Within r²SCAN+U, NiErO3 (space group P21/c, no. 14) is found to have a phonon mean free path at 50% cumulative lattice thermal conductivity at 300 K (BTE, r2SCAN+U) of 49.7 nm and a r2SCAN+U BTE 4ph share of heat-carrying phonon scattering at T = 300 K of 5.0 %.

Within r²SCAN+U, Ti2MnZnO6 (space group R3, no. 146) is found to have a phonon mean free path at 50% cumulative lattice thermal conductivity at 300 K (BTE, r2SCAN+U) of 37.6 nm, a r2SCAN+U BTE 4ph share of heat-carrying phonon scattering at T = 300 K of 11.6 % and a κL/κL,bulk for 50 nm grains at 300 K (r2SCAN+U) of 58.2 %.